Simulation summary

Sc3PtZn2 (P-3m1) by SOGGA11 → DOS within ~0.2 eV of EF 0.673 states/eV per atom
nickel (111) on lithium tantalate (10−10) (lithium niobate type) by r2SCAN+rVV10 → interfacial separation 1.71 Å
PdIrCa4 (C2/c, No. 15) by r²SCAN → computed Eg 0.00 eV
Zn2Ti3Si (P4/mmm, No. 123) by SOGGA → DOS within ~0.2 eV of EF 0.911 states/eV per atom
AgYSe2 (P2_12_12_1, No. 19), missing yttrium atom (v(Y)) by r2SCAN with HSE06 band edges → (2-/1+) charge transition level above the VBM 0.14 eV, (2-/1+) charge transition level below the CBM 1.92 eV
Ag2OF2 (C2/m, No. 12), neutral missing silver atom (v(Ag)), Wyckoff 4i, x = 0.17, y = 0, z = 0.86, silver-rich growth by r²SCAN → unrelaxed formation energy E_f 1.12 eV
BeAg2SiSe4 (I-4, No. 82), (001) face, top layer a half-occupied layer of AgBe, then 2 Se, from the bulk band edges by HSE06 → E_vac − E_VBM 6.54 eV
CdZn5S5Se (Cm), As substituting for S (site 1 of 5), 1 in 15 by EV93 (remark: doubtful: the moment doesn't fit the electron count, so bands are partly filled on this k-mesh) → net spin magnetic moment per cell 0.748 Bohr magnetons, largest atomic spin magnetic moment 0.213 Bohr magnetons